DFT results

crystal & symmetry & method & mean Bader basin volume (V) [Å³] & mean Bader basin volume (Ir) [Å³] & mean Bader basin volume (Pt) [Å³] \\
\hline
VIr2Pt & P4/mmm & DFT (r2SCAN) & 8.7 & 15.9 & 15.9 \\